First-principles data

Q: What does r2SCAN+rVV10 shifted to the HSE06 gap give for O1 Se3 Te1 (P1)?
A: The refractive index at 589 nm (at 28° from a) is 3.09, the refractive index at 589 nm (at 23° from c) is 3.34 and the refractive index at 589 nm (at 24° from b) is 3.57.